Crystal; Symmetry; Theory; Result
HfS₆Zr; Pm; r2SCAN+rVV10 and r2SCAN; elastic modulus c46 0.8 GPa
CoO₆TeY; P3̄1c; r2SCAN+U; "elastic modulus c11 319 GPa; elastic modulus c12 133 GPa; elastic modulus c13 112 GPa; elastic modulus c33 218 GPa; elastic modulus c44 88.7 GPa; elastic modulus c15 24.2 GPa"
MgMn₃O₈Zn₂; P1; r2SCAN+U; "elastic modulus c11 290 GPa; elastic modulus c12 103 GPa; elastic modulus c13 100 GPa; elastic modulus c22 277 GPa; elastic modulus c23 114 GPa; elastic modulus c33 209 GPa"
CaSnSb; P4/nmm; r2SCAN+rVV10; "elastic modulus c11 68.0 GPa; elastic modulus c12 47.1 GPa; elastic modulus c13 7.7 GPa; elastic modulus c33 84.9 GPa; elastic modulus c44 13.2 GPa; elastic modulus c66 45.6 GPa"